| compound | symmetry | functional | result |
|---|---|---|---|
| Be8Ni4Sc | I4/mmm | DFT (r2SCAN) | conventional cell volume (Z = 2) 251.4 Å³ |
| holmium diboride | P6/mmm | HSE06+D3 | conventional cell volume 34.26 Å³; number of formula units Z 1; volume per atom 11.42 Å³ |
| KCaSn2O6 | Cmmm | DFT (r2SCAN) | conventional cell volume 264.7 Å³; number of atoms in the cell 20 |
| Cd3ZnO4 | Pmn21 | hybrid DFT (HSE06) | conventional cell volume 241.4 Å³; number of formula units Z 2; volume per atom 15.09 Å³ |
| rock-salt CaTe | Fm-3m | BEEF-vdW | conventional cell volume (Z = 4) 268.8 Å³ |
| Cl5Tl3 | P-42m | r2SCAN+rVV10 | conventional cell volume 295.8 Å³; number of formula units Z 1; volume per atom 36.97 Å³ |
| CaMg4Ge3 | P4/mmm | DFT (r2SCAN) | conventional cell volume 175.2 Å³; number of formula units Z 1 |
| O8SiZr3 | P2/m | rigid-ion Morse (force field) | conventional cell volume 139.9 Å³; number of atoms in the cell 12 |
| Ni4PtGe3 | Pm | DFT (LDA) | conventional cell volume (8 atoms) 99.99 Å³ |
| N5Ti4 | Cmcm | DFT (r2SCAN) | conventional cell volume 351.4 Å³; number of atoms in the cell 36 |
| Au2GeSb | R3m | HISS+SOC | conventional cell volume (hexagonal axes) 257.9 Å³; number of formula units Z 3 |
| hafnium germanate | I4_1/amd | hybrid DFT (HSE06) | conventional cell volume (24 atoms) 278.4 Å³ |